Compound; Space group; Case; Functional; Remark; Result
Y3Ru2Rh; P4/mmm, tetragonal; -; r2SCAN meta-GGA; -; compression modulus 119 GPa
Cu4MnSe4; I-42m, tetragonal; neutral Cu_i center, 36 atoms per supercell, pure elements as reference; r2SCAN meta-GGA; -; formation enthalpy 0.26 eV
Pb4Cu(SO4)2(OH)6; P-1; -; r2SCAN meta-GGA; -; "root-mean-square displacement of lead atoms along a at 298 K 0.122 angstrom; Pb rms displacement from equilibrium along b, ⟨u_b²⟩^(1/2), at 298 K 0.114 angstrom; root mean square atomic displacement (Pb, ∥ c, 298 K) 0.110 angstrom; root-mean-square displacement of copper atoms along a at 298 K 0.102 angstrom; Cu rms displacement from equilibrium along b, ⟨u_b²⟩^(1/2), at 298 K 0.114 angstrom; root mean square atomic displacement (Cu, ∥ c, 298 K) 0.118 angstrom"
DyAgTe2; P-421m; -; PBEsol+SOC; -; total magnetic moment per atom 1.19 μ_B/atom
BaAu2Sn2; I4/mmm; -; r2SCAN meta-GGA; -; "imaginary part of the dielectric constant due to interband transitions at 0.5 eV 37; imaginary part of the dielectric constant due to interband transitions at 0.75 eV 21; imaginary part of the dielectric constant due to interband transitions at 1 eV 11; imaginary part of the dielectric constant due to interband transitions at 1.25 eV 8.4; imaginary part of the dielectric constant due to interband transitions at 1.5 eV 14; imaginary part of the dielectric constant due to interband transitions at 2 eV 20"
CuPt2S4; P2/m, monoclinic; V_Pt center, lattice site 1h, frac. coords 0.5 0.5 0.5, in the growth limit where the defect forms most readily; r2SCAN with HSE06 band edges; further charges may be stable; "formation energy (charge +1, Fermi level at VBM) 2.19 eV; formation energy (charge -2, Fermi level at VBM) 2.70 eV"
Mg3YLu2Ir2Au; Amm2; -; DFT (PBEsol); -; heat of formation -0.65 eV/atom
YCrIn5; P4/mmm, tetragonal; -; r2SCAN meta-GGA; -; "bare intraband plasma frequency ħω_p 5.15 eV; minimum unscreened plasma energy over polarizations 5.04 eV; lowest plasmon energy ħω_pl 12.31 eV; plasmonic figure of merit −ε′/ε″ at 633 nm 0.25; solar absorptance α_s (opaque) 36 %; daylight transmission at 10 nm thickness 18 %"